Q: What does r2SCAN+rVV10 give for triclinic C₁₅H₁₁Cl₂NOS [#2]?
A: The energy above the ground-state hull is 249 meV atom⁻¹, the cohesive energy of the solid is 5.07 eV/atom and the theoretical density is 1.63 g/cc.

Q: What does r2SCAN meta-GGA give for rhombohedral LaNiRhZn [#160]?
A: The 5d-projected local density of states at the Fermi level per eV per lanthanum atom is 0.73, the 4f-projected local density of states at the Fermi level per eV per lanthanum atom is 0.049, the 3d-projected local density of states at the Fermi level per eV per nickel atom is 0.52, the 4d-projected local density of states at the Fermi level per eV per rhodium atom is 0.51 and the 3d-projected local density of states at the Fermi level per eV per zinc atom is 0.018.

Q: What does v2-sregTM give for tetragonal CsK₂AgO₂ [#139]?
A: The CBM effective mass is 0.83 m_0.

Q: What does r2SCAN meta-GGA give for rhombohedral diiridium trisulfide (Ir₂S₃) [#167] (at a temperature of 600 K)?
A: The median free path of the heat carriers is 60 nm, the median group velocity of heat-carrying phonons is 2.7 km s⁻¹ and the τ_median of heat-conducting phonons is 21 ps.

Q: What does r2SCAN meta-GGA give for ScTiFeSi2 [C2/m]?
A: The elastic stiffness constant C11 is 241 GPa, the elastic stiffness constant C12 is 78.1 GPa, the elastic stiffness constant C13 is 45.0 GPa, the elastic stiffness constant C22 is 232 GPa, the elastic stiffness constant C23 is 64.5 GPa and the elastic stiffness constant C33 is 263 GPa.

Task: estimate the r2SCAN meta-GGA result for Mg4Ga5Al2 [P2/m].
Answer: closest Al–Al contact distance 2.64 Å, shortest Ga–Al bond length 2.68 Å, closest Ga–Ga contact distance 2.73 Å and shortest Mg–Ga bond length 2.89 Å

Q: What does r2SCAN meta-GGA give for tetragonal TiNbSi₂As₂ [#99]?
A: The real relative permittivity (n² − k²) at 633 nm is 21 and the optical dielectric constant (imaginary part, 633 nm) is 18.

Task: estimate the r2SCAN+rVV10 result for orthorhombic SrBiSe₃ [#19].
Answer: conduction-band density-of-states effective mass 0.80 m_0, effective conduction band density of states (300 K) 1.8e+19 cm⁻³, ΔE to next CB 0.00 eV, effective hole mass 1.4 m_0, density-of-states mass m_d* for holes 1.6 m_0 and effective valence band density of states (300 K) 5.2e+19 cm⁻³

Q: What does DFT (PBEsol) give for tetragonal W₂Rh₂CuAl₃ [#99] (cell parameters taken from W₂Ag₂CuAl₃)?
A: The electron-phonon resistivity at 300 K is 57.7 micro-ohm cm.

Q: What does r2SCAN with HSE06 band edges give for Cl_S in tetragonal HgBeS₂ [#122] (under the most favorable growth conditions for the defect) (remark: further charges may be stable)?
A: The formation energy at the VBM for charge state +1 is -0.82 eV and the formation energy at the VBM for charge state -1 is 3.77 eV.

Q: What does r2SCAN meta-GGA give for hexagonal Cu₆InSn [#187]?
A: The mean atomic volume is 14.0 A^3/atom.

Q: What does rVV10 give for orthorhombic YNiC₂ [#38]?
A: The mean atomic volume is 12.5 A^3/atom.

Task: estimate the DFT-LDA result for orthorhombic ZrSnSi₆C₄Ge₄ [#38].
Answer: calculated band-gap energy 0.00 eV

Q: What does r2SCAN with HSE06 band edges give for C on O's site in rutile HfO2 [P42/mnm] (in the growth that favours it most) (remark: further charges may be stable)?
A: The formation energy at the VBM for charge state +4 is -5.53 eV, the formation energy at the VBM for charge state +3 is -2.56 eV, the formation energy at the VBM for charge state +2 is 0.58 eV, the formation energy at the VBM for charge state +1 is 2.59 eV, the formation energy at the VBM for charge state 0 is 4.77 eV and the formation energy at the VBM for charge state -1 is 7.39 eV.

Task: estimate the r2SCAN meta-GGA result for monoclinic PdPt₃Zn [#11].
Answer: N(E_F) 1.12 per eV per atom

Q: What does r2SCAN meta-GGA give for monoclinic Mn₂FeAl₃ (112̄) [#12]?
A: The specific surface energy is 1.58 J/m^2.